Simulation summary

We ran the RPA on the bulk modulus (on r2SCAN's orbitals) on LaOsSi2 (lanthanum osmium silicide) (P2_1/m) and found that its bulk modulus by the RPA is 136 GPa.